With r²SCAN, we obtain for Ag2Au3Cu2Zn4 [No. 164] an energy above hull of 99 meV/atom, a cohesive energy of 2.76 eV/atom, a states at Fermi level of 0.27 per eV per atom, an unenhanced Sommerfeld coefficient of 7.0 mJ/(mol K²), a density of 11.54 g/cm³ and a formation energy with spin-orbit coupling of -0.067 eV/atom.
With r²SCAN, we obtain for Al2Ca2Ga [No. 12] an energy above hull of 47 meV/atom, a cohesive energy of 3.22 eV/atom, a states at Fermi level of 0.36 per eV per atom, an unenhanced Sommerfeld coefficient of 4.30 mJ/(mol K²) and a density of 2.81 g/cm³.
With r2SCAN+rVV10, we obtain for FrI3Zn [No. 36] a vibrational entropy (50 K) of 82.5 J/(mol K), a vibrational entropy (100 K) of 150.5 J/(mol K), a vibrational entropy (200 K) of 230.5 J/(mol K), a vibrational entropy (298 K) of 279.0 J/(mol K), a vibrational entropy (600 K) of 365.5 J/(mol K) and a vibrational entropy (1000 K) of 429.0 J/(mol K).
With r²SCAN, we obtain for ScCu2Zn2 [I4/mmm] an energy above hull of 101 meV/atom, a cohesive energy of 3.14 eV/atom, a states at Fermi level of 0.47 per eV per atom, an unenhanced Sommerfeld coefficient of 5.55 mJ/(mol K²) and a density of 6.59 g/cm³.
Calculations on Sc4Ni2RuGa [R-3m] with r²SCAN yield an energy above hull of 31 meV/atom, a cohesive energy of 4.88 eV/atom, a states at Fermi level of 0.50 per eV per atom, an unenhanced Sommerfeld coefficient of 9.44 mJ/(mol K²) and a density of 5.84 g/cm³.
Calculations on Ir2MgO6 [No. 136] with r²SCAN yield an isochoric heat capacity (50 K) of 15.3 J/(mol K), an isochoric heat capacity (100 K) of 50.4 J/(mol K), an isochoric heat capacity (200 K) of 117.0 J/(mol K), an isochoric heat capacity (298 K) of 158.4 J/(mol K), an isochoric heat capacity (600 K) of 203.4 J/(mol K) and an isochoric heat capacity (1000 K) of 216.9 J/(mol K).
With PBEsol+DMFT, we obtain for B19 MoPt an electronic heat capacity coefficient γ of 4.228 mJ/(mol K²).
Calculations on BaPdPtBi2 [P21/m] with r2SCAN+rVV10 yield an energy above hull of 23 meV/atom, a cohesive energy of 4.27 eV/atom, a states at Fermi level of 0.48 per eV per atom, an unenhanced Sommerfeld coefficient of 5.65 mJ/(mol K²), a density of 10.94 g/cm³ and a formation energy with spin-orbit coupling of -0.629 eV/atom.
With r²SCAN, we obtain for B2PSb [R3m] an entropy at 298.15 K of 60.48 J/(mol K).
Calculations on NbRe [No. 221] with r²SCAN yield an energy above hull of 0.0 meV/atom, a cohesive energy of 7.34 eV/atom, a states at Fermi level of 0.22 per eV per atom, an unenhanced Sommerfeld coefficient of 1.06 mJ/(mol K²), a density of 14.27 g/cm³ and a formation energy with spin-orbit coupling of -0.337 eV/atom. Experimentally, Nb0.5Re0.5 (alloy, σ, P42/mnm) has a density of 14.4 g/cm³.
With PET-OMAD-S (machine-learned potential), we obtain for Rh2Ir [Immm] a lowest optical phonon at the zone centre (negative if imaginary) of 150.4 cm⁻¹, a mean linear thermal expansion coefficient at 300 K of 6.772 10⁻⁶/K, a mean Grüneisen parameter at 300 K of 2.200, a heat capacity at constant pressure at 300 K of 71.52 J/(mol K) and an entropy at 298.15 K of 93.63 J/(mol K).
Calculations on B2Ta2V [No. 127] with r²SCAN yield an energy above hull of 0.0 meV/atom, a cohesive energy of 7.41 eV/atom, a states at Fermi level of 0.29 per eV per atom, an unenhanced Sommerfeld coefficient of 3.40 mJ/(mol K²), a density of 12.41 g/cm³ and a formation energy with spin-orbit coupling of -0.821 eV/atom.
With r²SCAN, we obtain for Ag6Ba8Rh [No. 148] an energy above hull of 55 meV/atom, a cohesive energy of 2.80 eV/atom, a states at Fermi level of 0.65 per eV per atom, an unenhanced Sommerfeld coefficient of 22.8 mJ/(mol K²) and a density of 5.19 g/cm³.
With r2SCAN+U, quasi-harmonic to first order, at constant pressure, with the electrons' part, if any, we obtain for CuO15V6 [No. 1] a heat capacity at constant pressure at 300 K by r2SCAN+U of 405 J/(mol K).
With r²SCAN, we obtain for Sc2Se3 [No. 71] a lowest optical phonon at the zone centre (negative if imaginary) of 77.32 cm⁻¹, a mean linear thermal expansion coefficient at 300 K of 11.44 10⁻⁶/K, a mean Grüneisen parameter at 300 K of 1.063, a heat capacity at constant pressure at 300 K of 119.05 J/(mol K) and an entropy at 298.15 K of 172.15 J/(mol K).
With PBEsol+DMFT, we obtain for ZrWCoSi2 [I-4m2] (+3% biaxial strain in the (001) plane) an electronic heat capacity coefficient γ of 18.845 mJ/(mol K²).
With PET-OMat, by thermodynamic integration, we obtain for AlCo4 [No. 87] a melting point by a universal potential of 1184 K, a heat of fusion by a universal potential of 57.5 kJ/mol and a change of volume on melting by a universal potential of 3.8 %.
With r²SCAN, we obtain for Co4Si [No. 2] an energy above hull of 73 meV/atom, a cohesive energy of 4.83 eV/atom, a states at Fermi level of 0.73 per eV per atom, an unenhanced Sommerfeld coefficient of 8.65 mJ/(mol K²) and a density of 8.23 g/cm³.
Calculations on TiW [No. 227] with r²SCAN yield an energy above hull of 36 meV/atom, a cohesive energy of 6.34 eV/atom, a states at Fermi level of 1.38 per eV per atom, an unenhanced Sommerfeld coefficient of 6.52 mJ/(mol K²), a density of 11.93 g/cm³ and a formation energy with spin-orbit coupling of -0.003 eV/atom.
With r2SCAN+rVV10, we obtain for MgMnIn4Se8 [R3m] an energy above hull of 15 meV/atom, a cohesive energy of 3.50 eV/atom, a states at Fermi level of 0.018 per eV per atom, an unenhanced Sommerfeld coefficient of 0.6 mJ/(mol K²) and a density of 5.44 g/cm³.
With r²SCAN, we obtain for Fe3AlSi2 [P4/mmm] a vibrational entropy (50 K) of 1.8 J/(mol K), a vibrational entropy (100 K) of 16.8 J/(mol K), a vibrational entropy (200 K) of 67.8 J/(mol K), a vibrational entropy (298 K) of 113.4 J/(mol K), a vibrational entropy (600 K) of 208.2 J/(mol K) and a vibrational entropy (1000 K) of 282.0 J/(mol K).
With r²SCAN, we obtain for Zr2GaBi3 [P-4m2] an energy above hull of 49 meV/atom, a cohesive energy of 3.89 eV/atom, a states at Fermi level of 0.40 per eV per atom, an unenhanced Sommerfeld coefficient of 5.58 mJ/(mol K²), a density of 9.94 g/cm³ and a formation energy with spin-orbit coupling of -0.359 eV/atom.
With r²SCAN, we obtain for amorphous Ni65Zn35 (remark: a learned potential made the glass; some cells are partly ordered) a states at Fermi level of 0.88 per eV per atom and a bare Sommerfeld coefficient of 2.5 ×10⁻⁴ k_B/K per atom.
Calculations on SeTeTi [No. 156] with r2SCAN+rVV10 yield an energy above hull of 0.0 meV/atom, a cohesive energy of 4.45 eV/atom, a states at Fermi level of 0.34 per eV per atom, an unenhanced Sommerfeld coefficient of 2.37 mJ/(mol K²), a density of 5.68 g/cm³ and a formation energy with spin-orbit coupling of -1.075 eV/atom. In experiments on SeTeTi (CdI2 type, P-3m1), the density is 5.79 g/cm³ (X-ray diffraction).